Computed values

r2SCAN+rVV10 predicts that Cr₂S₂IBr (#25) has a heat capacity C_v at 50 K of 37.8 J/(mol K), a heat capacity C_v at 100 K of 79.8 J/(mol K), a heat capacity C_v at 200 K of 122.4 J/(mol K), a heat capacity C_v at 298 K of 136.2 J/(mol K), a heat capacity C_v at 600 K of 145.8 J/(mol K) and a heat capacity C_v at 1000 K of 148.2 J/(mol K).
r²SCAN gives Pd₃MgO₆ (#65) a heat capacity C_v at 50 K of 18 J/(mol K), a heat capacity C_v at 100 K of 62 J/(mol K), a heat capacity C_v at 200 K of 136 J/(mol K), a heat capacity C_v at 298 K of 181 J/(mol K), a heat capacity C_v at 600 K of 228 J/(mol K) and a heat capacity C_v at 1000 K of 241 J/(mol K).
r²SCAN gives CoScB₄ (#55) a heat capacity C_v at 50 K of 3.6 J/(mol K), a heat capacity C_v at 100 K of 24.0 J/(mol K), a heat capacity C_v at 200 K of 65.4 J/(mol K), a heat capacity C_v at 298 K of 93.6 J/(mol K), a heat capacity C_v at 600 K of 130.2 J/(mol K) and a heat capacity C_v at 1000 K of 141.6 J/(mol K).
r²SCAN predicts that Tb₃SbO₇ (#63) has a heat capacity C_v at 50 K of 41 J/(mol K), a heat capacity C_v at 100 K of 97 J/(mol K), a heat capacity C_v at 200 K of 175 J/(mol K), a heat capacity C_v at 298 K of 216 J/(mol K), a heat capacity C_v at 600 K of 256 J/(mol K) and a heat capacity C_v at 1000 K of 267 J/(mol K).
r²SCAN predicts that YSr₂SbO₆ (#148) has a heat capacity C_v at 50 K of 44 J/(mol K), a heat capacity C_v at 100 K of 101 J/(mol K), a heat capacity C_v at 200 K of 168 J/(mol K), a heat capacity C_v at 298 K of 201 J/(mol K), a heat capacity C_v at 600 K of 235 J/(mol K) and a heat capacity C_v at 1000 K of 244 J/(mol K).
r2SCAN+rVV10 predicts that IrS₄ (#14) has a heat capacity C_v at 50 K of 20.0 J/(mol K), a heat capacity C_v at 100 K of 53.5 J/(mol K), a heat capacity C_v at 200 K of 93.0 J/(mol K), a heat capacity C_v at 298 K of 108.0 J/(mol K), a heat capacity C_v at 600 K of 120.0 J/(mol K) and a heat capacity C_v at 1000 K of 123.0 J/(mol K).
r²SCAN gives beta-yttrium disilicate (Y2Si2O7) (#12) a heat capacity C_v at 50 K of 24 J/(mol K), a heat capacity C_v at 100 K of 73 J/(mol K), a heat capacity C_v at 200 K of 145 J/(mol K), a heat capacity C_v at 298 K of 187 J/(mol K), a heat capacity C_v at 600 K of 242 J/(mol K) and a heat capacity C_v at 1000 K of 262 J/(mol K).
r²SCAN gives InPt₂Zr₂Sb (#122) a heat capacity C_v at 50 K of 47.4 J/(mol K), a heat capacity C_v at 100 K of 103.2 J/(mol K), a heat capacity C_v at 200 K of 135.6 J/(mol K), a heat capacity C_v at 298 K of 142.8 J/(mol K), a heat capacity C_v at 600 K of 148.2 J/(mol K) and a heat capacity C_v at 1000 K of 148.8 J/(mol K).
r²SCAN predicts that CaScGaS4 (Imma) has a heat capacity C_v at 50 K of 30.8 J/(mol K), a heat capacity C_v at 100 K of 86.8 J/(mol K), a heat capacity C_v at 200 K of 140.7 J/(mol K), a heat capacity C_v at 298 K of 158.2 J/(mol K), a heat capacity C_v at 600 K of 170.1 J/(mol K) and a heat capacity C_v at 1000 K of 172.9 J/(mol K).
r²SCAN gives CoBaOS (#63) a heat capacity C_v at 50 K of 25.6 J/(mol K), a heat capacity C_v at 100 K of 55.6 J/(mol K), a heat capacity C_v at 200 K of 81.2 J/(mol K), a heat capacity C_v at 298 K of 90.0 J/(mol K), a heat capacity C_v at 600 K of 96.8 J/(mol K) and a heat capacity C_v at 1000 K of 98.8 J/(mol K).
r2SCAN+U predicts that hexagonal elpasolite CrNaCs₂F₆ has a heat capacity C_v at 50 K of 67 J/(mol K), a heat capacity C_v at 100 K of 129 J/(mol K), a heat capacity C_v at 200 K of 193 J/(mol K), a heat capacity C_v at 298 K of 219 J/(mol K), a heat capacity C_v at 600 K of 241 J/(mol K) and a heat capacity C_v at 1000 K of 246 J/(mol K).
r2SCAN+U predicts that MoSn₂Ba₃O₉ (#12) has a heat capacity C_v at 50 K of 60 J/(mol K), a heat capacity C_v at 100 K of 156 J/(mol K), a heat capacity C_v at 200 K of 261 J/(mol K), a heat capacity C_v at 298 K of 309 J/(mol K), a heat capacity C_v at 600 K of 354 J/(mol K) and a heat capacity C_v at 1000 K of 366 J/(mol K).
r²SCAN predicts that La₂(HPO₃)₃·2H₂O (#2) has a heat capacity C_v at 50 K of 69 J/(mol K), a heat capacity C_v at 100 K of 161 J/(mol K), a heat capacity C_v at 200 K of 264 J/(mol K), a heat capacity C_v at 298 K of 331 J/(mol K), a heat capacity C_v at 600 K of 439 J/(mol K) and a heat capacity C_v at 1000 K of 497 J/(mol K).
r2SCAN+U gives V₃CrZn₂O₈ (#148) a heat capacity C_v at 50 K of 22 J/(mol K), a heat capacity C_v at 100 K of 84 J/(mol K), a heat capacity C_v at 200 K of 196 J/(mol K), a heat capacity C_v at 298 K of 259 J/(mol K), a heat capacity C_v at 600 K of 322 J/(mol K) and a heat capacity C_v at 1000 K of 339 J/(mol K).
r²SCAN predicts that Pt₂Ca₅ (#15) has a heat capacity C_v at 50 K of 73.5 J/(mol K), a heat capacity C_v at 100 K of 130.9 J/(mol K), a heat capacity C_v at 200 K of 161.0 J/(mol K), a heat capacity C_v at 298 K of 168.0 J/(mol K), a heat capacity C_v at 600 K of 172.9 J/(mol K) and a heat capacity C_v at 1000 K of 174.3 J/(mol K).
r²SCAN predicts that SrGeB₂O₆ (#148) has a heat capacity C_v at 50 K of 20 J/(mol K), a heat capacity C_v at 100 K of 57 J/(mol K), a heat capacity C_v at 200 K of 117 J/(mol K), a heat capacity C_v at 298 K of 154 J/(mol K), a heat capacity C_v at 600 K of 210 J/(mol K) and a heat capacity C_v at 1000 K of 233 J/(mol K).
r2SCAN+rVV10 predicts that MnMgTe₂ (#115) has a heat capacity C_v at 50 K of 40.4 J/(mol K), a heat capacity C_v at 100 K of 68.8 J/(mol K), a heat capacity C_v at 200 K of 89.2 J/(mol K), a heat capacity C_v at 298 K of 94.8 J/(mol K), a heat capacity C_v at 600 K of 98.4 J/(mol K) and a heat capacity C_v at 1000 K of 99.2 J/(mol K).
r2SCAN+rVV10 gives SnHgCuAgTe₄ (#82) a heat capacity C_v at 50 K of 104.8 J/(mol K), a heat capacity C_v at 100 K of 161.6 J/(mol K), a heat capacity C_v at 200 K of 188.0 J/(mol K), a heat capacity C_v at 298 K of 194.4 J/(mol K), a heat capacity C_v at 600 K of 198.4 J/(mol K) and a heat capacity C_v at 1000 K of 199.2 J/(mol K).
r2SCAN+rVV10 gives PdRb₂Se₂ (#71) a heat capacity C_v at 50 K of 62.0 J/(mol K), a heat capacity C_v at 100 K of 98.0 J/(mol K), a heat capacity C_v at 200 K of 116.5 J/(mol K), a heat capacity C_v at 298 K of 121.0 J/(mol K), a heat capacity C_v at 600 K of 123.5 J/(mol K) and a heat capacity C_v at 1000 K of 124.5 J/(mol K).
r2SCAN+rVV10 predicts that alpha-cesium chloride (CsCl) (#221) has a heat capacity C_v at 50 K of 30.0 J/(mol K), a heat capacity C_v at 100 K of 43.0 J/(mol K), a heat capacity C_v at 200 K of 48.0 J/(mol K), a heat capacity C_v at 298 K of 49.0 J/(mol K), a heat capacity C_v at 600 K of 49.6 J/(mol K) and a heat capacity C_v at 1000 K of 49.8 J/(mol K). Experimentally, it has a heat capacity of 52.5 J/(mol K) (298.15 K).
r²SCAN predicts that WTi (#65) has a heat capacity C_v at 50 K of 12.4 J/(mol K), a heat capacity C_v at 100 K of 31.0 J/(mol K), a heat capacity C_v at 200 K of 43.6 J/(mol K), a heat capacity C_v at 298 K of 46.8 J/(mol K), a heat capacity C_v at 600 K of 49.2 J/(mol K) and a heat capacity C_v at 1000 K of 49.6 J/(mol K).
r2SCAN+U gives cobalt metagermanate (CoGeO3) (#15) a heat capacity C_v at 50 K of 11.5 J/(mol K), a heat capacity C_v at 100 K of 36.5 J/(mol K), a heat capacity C_v at 200 K of 72.5 J/(mol K), a heat capacity C_v at 298 K of 92.0 J/(mol K), a heat capacity C_v at 600 K of 114.0 J/(mol K) and a heat capacity C_v at 1000 K of 120.5 J/(mol K).
r2SCAN+rVV10 predicts that C₁₆H₂₀CaO₁₂P₂ (#2) has a heat capacity C_v at 50 K of 97 J/(mol K), a heat capacity C_v at 100 K of 209 J/(mol K), a heat capacity C_v at 200 K of 372 J/(mol K), a heat capacity C_v at 298 K of 515 J/(mol K), a heat capacity C_v at 600 K of 821 J/(mol K) and a heat capacity C_v at 1000 K of 1015 J/(mol K).
r²SCAN gives ZnNaHP₂O₇ (#2) a heat capacity C_v at 50 K of 32 J/(mol K), a heat capacity C_v at 100 K of 83 J/(mol K), a heat capacity C_v at 200 K of 148 J/(mol K), a heat capacity C_v at 298 K of 186 J/(mol K), a heat capacity C_v at 600 K of 248 J/(mol K) and a heat capacity C_v at 1000 K of 276 J/(mol K).